Calculated properties

- CuAgBiO3 (Pc): PBEsol unit-cell volume 334.7 Å³, number of formula units Z 4, volume per atom 13.95 Å³
- K2CdGeSe3S (Cmm2): HSE06 unit cell volume (32 atoms) 883.9 Å³
- zinc-blende tin monocarbide: LDA unit cell volume (Z = 4) 123.8 Å³, volume per atom 15.48 Å³
- Sn3GeS8 (I-42m): r2SCAN+D3(BJ)-ATM volume of the unit cell 604.2 Å³, number of formula units Z 2
- ordered YSb0.2P0.8 (Immm): PBEsol cell volume V (20 atoms) 465.5 Å³
- lanthanum hydride oxide (P4/nmm): r²SCAN volume of the conventional unit cell 372.5 Å³, number of atoms in the cell 24
- Tl3PmAc2S6 (C2/m): r2SCAN+rVV10 cell volume (Z = 2) 710.4 Å³
- Mo3Ag (Cmmm): SCAN cell volume V (8 atoms) 127.0 Å³
- CdMgSTe (Pmm2): PBEsol conventional cell volume 113.1 Å³, number of formula units Z 1
- PdNi3 (Pmmm): SevenNet-0 (machine-learned potential) cell volume V (4 atoms) 48.21 Å³
- ordered Mg0.375Hg0.25Zn0.375S (P3m1): PET-OMat-S (machine-learned potential) volume of the unit cell (16 atoms) 366.6 Å³
- LaNiN3 (Cmmm): r²SCAN unit cell volume (Z = 4) 261.6 Å³